crystal	space group	method	result
orthorhombic Sn<sub>4</sub>CdZn<sub>3</sub>Ba<sub>4</sub>	Imm2	GGA-PBEsol	cell volume 746.2 Å³; number of formula units Z 2
orthorhombic GaZnAgSe<sub>3</sub>	C222	r2SCAN+rVV10	cell volume V (Z = 4) 570.5 Å³
orthorhombic CuNiRuNb	Pmmm	GGA-PBEsol	unit-cell volume 52.04 Å³; number of atoms in the cell 4
tetragonal RuNi<sub>2</sub>Co	I4/mmm	SevenNet-0 (machine-learned potential)	volume of the unit cell 186.6 Å³; number of atoms in the cell 16
hexagonal PtLiAs	P6<sub>3</sub>/mmc	r²SCAN	cell volume V 90.78 Å³; number of formula units Z 2
monoclinic Mg<sub>3</sub>SSe<sub>2</sub>	Cc	HSE06	conventional cell volume (Z = 4) 599.6 Å³
Co5PtCu	I4mm	PET-OMat-S (machine-learned potential)	cell volume (Z = 2) 165.2 Å³
tetragonal Ir<sub>3</sub>Ni<sub>4</sub>	I4/mmm	r²SCAN	unit-cell volume (Z = 2) 172.9 Å³
hexagonal ordered Mo<sub>0.5</sub>W<sub>0.5</sub>Te<sub>2</sub>	P-6m2	optB88-vdW	unit cell volume 164.4 Å³; number of atoms in the cell 6
RbY2TlSe4	P-6m2	GGA-PBEsol	conventional cell volume (Z = 1) 229.3 Å³
cubic Ag<sub>3</sub>Pt	Pm-3m	EAM (force field)	cell volume V 63.72 Å³; number of formula units Z 1
monoclinic HgCd<sub>3</sub>S<sub>3</sub>Te	Cm	LDA	conventional cell volume 410.3 Å³; number of formula units Z 2